Simulation summary

| Crystal | Space group | Functional | Incompressibility [GPa] | experiment |
|---|---|---|---|---|
| anatase TiO2 | I41/amd | r2SCAN | 197 | bulk modulus 179 GPa (anatase) |
| Pd2CdZn6 | P-62m | PBEsol | 111 | - |
| Ta2NiZn3 | P63/mmc | r2SCAN | 182 | - |
| Ba3SrIr | Cc | r²SCAN+rVV10 | 11 | - |
| C7H4O2ClF | P-1 | r²SCAN+rVV10 | 16 | - |
| TiMo2AlC2 MAX phase | - | PET-OMAD-S (machine-learned potential) | 209 | - |
| TbRh2Ge2 | I4/mmm | r2SCAN | 146 | - |
| C24H28N2O6 | P-1 | r²SCAN+rVV10 | 13 | - |
| Ti5Si4 | P41212 | r2SCAN | 151 | - |
| MnAu6In | C2/m | r2SCAN | 130 | - |
| NaCaBiF6 | P3 | r2SCAN | 83 | - |
| Ag3AsS4 | Pmn21 | r2SCAN | 47 | - |
| C14H18BrNOS | P21 | r²SCAN+rVV10 | 11 | - |
| RuCo4Ni3 | Pmm2 | SevenNet-0 (machine-learned potential) | 236 | - |
| Cd4TeSe3 | R3m | r²SCAN+rVV10 | 50 | - |
| Cu4AuSn | F-43m | r2SCAN | 132 | - |